a-Sb35Ge7Te58; r²SCAN+rVV10 (remark: a learned potential made the glass; its conductivities tend to be high); Cahill-Watson-Pohl minimum thermal conductivity at T = 300 K 0.24 W m⁻¹ K⁻¹; high-temperature k_min from the Cahill model 0.24 W m⁻¹ K⁻¹; speed of sound (longitudinal) 2.22 km/s; transverse sound velocity 1.18 km/s